Simulation summary

Pm2PrNa3S6 in C2/m
functional: r2SCAN meta-GGA
nearest neighbours (Pm–S): 2.83 Å
nearest neighbours (Pr–S): 2.86 Å
nearest neighbours (Na–S): 2.93 Å

Y4Ga6Al7 in Im-3m
functional: r2SCAN meta-GGA
nearest neighbours (Ga–Al): 2.68 Å
nearest neighbours (Y–Al): 3.06 Å

Mn4CuO8 in C2/m
functional: r2SCAN+U
nearest neighbours (Mn–O): 1.87 Å
nearest neighbours (Cu–O): 1.98 Å

AlZn4Mg in Immm
functional: r2SCAN meta-GGA
nearest neighbours (Zn–Zn): 2.48 Å
nearest neighbours (Zn–Al): 2.80 Å
nearest neighbours (Mg–Zn): 2.91 Å

SnRh2Y2 in C2/c
functional: r2SCAN meta-GGA
nearest neighbours (Rh–Rh): 2.59 Å
nearest neighbours (Rh–Sn): 2.69 Å
nearest neighbours (Y–Rh): 2.87 Å

Ga2Ti5Sb in I4/mcm
functional: r2SCAN meta-GGA
nearest neighbours (Ga–Ga): 2.64 Å
nearest neighbours (Ti–Ga): 2.65 Å
nearest neighbours (Ti–Sb): 2.82 Å

AgPd3La2Sb4 in P-4m2
functional: r2SCAN meta-GGA
nearest neighbours (Pd–Sb): 2.61 Å
nearest neighbours (Ag–Sb): 2.75 Å
nearest neighbours (La–Sb): 3.51 Å

AlSiP in R3m
functional: r2SCAN meta-GGA
nearest neighbours (Si–P): 2.29 Å
nearest neighbours (Al–P): 2.36 Å
nearest neighbours (Si–Si): 2.36 Å

Au3Pd2Sr in P6/mmm
functional: r2SCAN meta-GGA
nearest neighbours (Pd–Au): 2.77 Å
nearest neighbours (Sr–Pd): 3.20 Å

GaAg3Ba3 in C2/m
functional: r2SCAN meta-GGA
nearest neighbours (Ag–Ga): 2.62 Å
nearest neighbours (Ag–Ag): 2.95 Å
nearest neighbours (Ba–Ag): 3.40 Å

HfCeNa2Se4 in P2/m
functional: r2SCAN+rVV10
nearest neighbours (Hf–Se): 2.72 Å
nearest neighbours (Na–Se): 2.88 Å
nearest neighbours (Ce–Se): 2.94 Å

Sn2InAuBa in I4mm
functional: r2SCAN meta-GGA
nearest neighbours (Au–In): 2.71 Å
nearest neighbours (Au–Sn): 2.81 Å
nearest neighbours (Ba–In): 3.71 Å

ScLi2Rb3F9 in P-3m1
functional: r2SCAN meta-GGA
nearest neighbours (Li–F): 2.02 Å
nearest neighbours (Sc–F): 2.02 Å
nearest neighbours (Rb–F): 2.87 Å

Ba3CuIn2 in C2/c
functional: r2SCAN meta-GGA
nearest neighbours (Cu–In): 2.64 Å
nearest neighbours (Ba–Cu): 3.37 Å

AuLaCaSe3 in Cmcm
functional: r2SCAN+rVV10
nearest neighbours (Au–Se): 2.59 Å
nearest neighbours (Ca–Se): 3.01 Å
nearest neighbours (La–Se): 3.01 Å

V3Fe2 in P4/mmm
functional: r2SCAN meta-GGA
nearest neighbours (V–Fe): 2.54 Å
nearest neighbours (V–V): 2.56 Å

Pt3CaSi2 in C2/m
functional: r2SCAN meta-GGA
nearest neighbours (Pt–Si): 2.35 Å
nearest neighbours (Ca–Si): 3.02 Å
nearest neighbours (Ca–Pt): 3.07 Å

Pb2TlCs2F7 in C2/m
functional: r2SCAN meta-GGA
nearest neighbours (Pb–F): 2.32 Å
nearest neighbours (Cs–F): 2.87 Å
nearest neighbours (Tl–F): 2.93 Å

Al2Au8Mn in P-1
functional: r2SCAN meta-GGA
nearest neighbours (Au–Al): 2.56 Å
nearest neighbours (Mn–Au): 2.79 Å

strontium pyroniobate in C2/m
functional: r2SCAN meta-GGA
nearest neighbours (Nb–O): 1.83 Å
nearest neighbours (Sr–O): 2.45 Å

ZnFeSc2C in P4/mmm
functional: r2SCAN meta-GGA
nearest neighbours (Fe–C): 1.84 Å
nearest neighbours (Sc–C): 2.28 Å
nearest neighbours (Sc–Zn): 2.93 Å

Al3MnSc3Ge2 in P-62m
functional: r2SCAN meta-GGA
nearest neighbours (Mn–Al): 2.57 Å
nearest neighbours (Al–Ge): 2.61 Å
nearest neighbours (Sc–Mn): 2.78 Å

TaNiB2 in Pnma
functional: r2SCAN meta-GGA
nearest neighbours (B–B): 1.80 Å
nearest neighbours (Ni–B): 2.02 Å
nearest neighbours (Ta–B): 2.39 Å

Pu2SrCs3Cl9 in P-3m1
functional: r2SCAN+U
nearest neighbours (Pu–Cl): 2.83 Å
nearest neighbours (Sr–Cl): 2.83 Å
nearest neighbours (Cs–Cl): 3.96 Å